Computed values

| formula | symmetry | system | theory | surface formation energy [J/m²] |
|---|---|---|---|---|
| NaO₂Cl (110) surface | C2/c | t_film = 12.9 Å | PBEsol | 0.13 |